compound & space group & method & result \\
\hline
La6Cu2Au & Immm & r²SCAN & conventional cell volume (Z = 4) 1062 Å³; volume per atom 29.49 Å³ \\
Bi3MnNbO9 & P21 & PBE+U & cell volume 379.1 Å³; number of formula units Z 2 \\
SbGa₂Al₂N₅ & R3m & SevenNet-l3i5 (machine-learned potential) & unit cell volume (hexagonal axes) 372.5 Å³; number of atoms in the cell 30 \\
CaCoAlSi₂ & I4̄m2 & r²SCAN & cell volume V (10 atoms) 161.5 Å³ \\